First-principles data

1. MnPtFe₁₀ (space group P1): PBEsol (remark: doubtful) volume 10.5 Å³/atom
2. BeTe (space group F-43m): HSE06+D3 calculated least direct gap 4.42 eV, density 5.33 g/cm³, energy above competing phases -451 meV/atom; vs experiment: smallest direct gap 4.1 eV (298 K), density 5.09 g/cm³
3. ScInAl2N4 (space group Cmmm), at 1.5 GPa: HSE06 volume 10.2 Å³/atom
4. h-boron nitride, hydrogen–carbon defect pair (Hᵢ–C_B): r2SCAN transition level above valence band (+2/0) 0.80 eV
5. a-Hf₀.₅₇Al₀.₃₆Zr₀.₀₇O₁.₈₂: r2SCAN+rVV10 (remark: a learned potential made the glass) density 7.28 g/cm³
6. (100)-oriented chromium diarsenide surface (space group C2/m), slab thickness = 15.3 Å: PBEsol density of states within about 0.2 eV of the Fermi level 0.568 states/eV per atom, spin polarisation near the Fermi level -6.53 %, largest spin moment on one atom 1.449 μB
7. Pd5Au2Bi (space group I4/mmm): r2SCAN formation energy -0.19 eV/atom
8. ReFe4 (space group Fmmm): r2SCAN with spin-orbit coupling in second variation orbital moment of the most magnetic atom in r2SCAN 0.046 μB
9. Hf5Al4 (space group P63/mcm): LDA density of states within about 0.4 eV of the Fermi level 0.836 states/eV per atom
10. Mg2AsN3 (space group Cmc21), interstitial H, in the growth that favours it most: r2SCAN with HSE06 band edges formation energy with Fermi level at valence band top (charge +1) -0.76 eV, formation energy with Fermi level at valence band top (charge -1) 5.53 eV
11. Ba2YCu5S6 (space group C2/m): r2SCAN+SOC (remark: The undoped crystal's own electrons and holes change the coefficient by 10 μV/K or more up to 10¹⁸ per cm³ at 900 K, and the second set's often at heavier doping and lower temperature too. Those values hang on the gap, and on giving electrons and holes the same relaxation time. r2SCAN usually makes a gap too narrow. HSE06 gives these bands a gap of 1.83 eV) undoped Seebeck coefficient (best conducting, 600 K) -328 μV/K, undoped Seebeck coefficient (best conducting, 900 K) -304 μV/K, undoped Seebeck coefficient (second, 600 K) -709 μV/K, undoped Seebeck coefficient (second, 900 K) -554 μV/K, undoped Seebeck coefficient (third, 600 K) 872 μV/K, undoped Seebeck coefficient (third, 900 K) 452 μV/K
12. Ca₄MgSi₂N₆ (space group Fddd), aluminum on the magnesium site (AlMg), at the allowed chemical potentials that minimize its formation energy: r2SCAN with HSE06 band edges formation energy with Fermi level in mid gap 0.90 eV